DFT results

compound, symmetry, case, functional, remark, surface energy per unit area [J m⁻²]
monoclinic Ru6Mo (001), C2/m, film thickness 11.9 Å, PET-MAD-S 1.6 (machine-learned potential), -, 3.03
cubic PdSrSi (001), P213, film thickness 6.5 Å, HSE, doubtful: it includes the strain energy of another functional's geometry, 1.04
orthorhombic SnGeSi2 (001), I212121, -, r²SCAN, -, 1.10
BaSrPtSi, R3m, "(11-20) surface, 4.3 Å film", PET-MAD-S 1.6 (machine-learned potential), -, 0.62
rhombohedral InAgSe2 (10-11), R-3m, terminated by half a layer of Ag over Se, r²SCAN, -, 0.25
trigonal Mg3Te2S (01-14), P3m1, -, r2SCAN+rVV10, -, 0.47
orthorhombic Cu2SiTe3 (100), Imm2, film thickness 4.2 Å, HSE, doubtful: it includes the strain energy of another functional's geometry, 0.24
trigonal Zn3ZrY2 (10-10), P-3m1, film thickness 16.8 Å, GGA-PBEsol, -, 1.39